According to Boltzmann equation in r²SCAN+U, wolframite-type MnMoO$_{4}$ (remark: without scattering by spins) has a κ$_{lat}$ anisotropy ratio (max/min) at room temperature from BTE calculations using r2SCAN with a Hubbard U correction of 2.62, a lattice thermal conductivity along the least conductive direction at room temperature (BTE, r2SCAN+U) of 2.72 W/(m K) and a r2SCAN+U direction-averaged lattice thermal conductivity κ$_{L}$ at room temperature of 4.76 W/(m K).